SrO2 (space group No. 139)
functional: HSEsol
net spin moment: 0.00 μB/atom

Mo3VS8 (space group No. 187), -0.75% biaxial strain in the (0001) plane
functional: rev-vdW-DF2
net spin moment: 0.05 μB/atom

LaZn2PN4 (space group No. 121)
functional: rev-vdW-DF2
net spin moment: 0.00 μB/atom

AgOF (space group Immm)
functional: r2SCAN+rVV10
net spin moment: 0.00 μB/atom